[r²SCAN] cubic InMg₂₃Ba₆ (Fm-3m, no. 225): elastic constant (C11) = 45.7 GPa, elastic constant (C12) = 16.9 GPa, elastic constant (C44) = 14.8 GPa